formula; symmetry; system; functional; remark; work function [eV]; experimental value
orthorhombic C1 N2 Nb2 Ta1; Imm2, orthorhombic; (010) face, slab thickness = 4.4 Å; DFT-PBEsol; -; 3.31; -
orthorhombic Sb1 V1; Cmcm, orthorhombic; (111) face; DFT-r2SCAN; -; 4.64; -
tetragonal Cu1 O1; P42/mmc, tetragonal; (101) face, slab thickness = 7.7 Å; DFT-PBE; -; 5.39; Cu1 O1 (C2/c): work function = 5.34 eV (photoemission)
C; -; nanosheet, bilayer, parallel stacking, C over C; DFT-PBE; doubtful; 4.27; -
orthorhombic Te2 Th1; Immm, orthorhombic; (011) face; r2SCAN+rVV10; -; 4.82; -
hexagonal B2 Ce1; P6/mmm, hexagonal; (10-10) face; DFT-PBE; -; 2.20; -
tetragonal Bi1 In1; P4/nmm, tetragonal; (100) face, slab thickness = 14.9 Å; DFT-PBEsol; -; 4.06; -
KNb2Se4; P-3m1; (0001) surface; DFT-r2SCAN; -; 5.58; -
monoclinic Cd2 Ni3 Sn2; C2/m, monoclinic; (001) face, slab thickness = 14.7 Å; DFT-PBE; -; 4.21; -
tetragonal La1 Ni2 P2; I4/mmm, tetragonal; (103) face, spin-restricted; DFT-PBE; -; 3.52; -
tetragonal B2 C1 Ce1 Ir2; I4/mmm, tetragonal; (112) face; DFT-r2SCAN; -; 4.13; -
Co1 Hf1 Si1; -; (110)-cut slab, slab thickness of about 8 Å, surface indexed in the ordered cell; DFT-PBEsol; -; 3.85; -